First-principles data

Compound & Space group & Functional & Result \\
\hline
Cu$_{5}$O$_{4}$F & P$\bar{1}$, no. 2 & r²SCAN & volume of the unit cell 219.8 Å³; number of formula units Z 2 \\
Sr2GeSe4 & P21/m & r²SCAN & volume of the unit cell 403.0 Å³; number of atoms in the cell 14; volume per atom 28.78 Å³ \\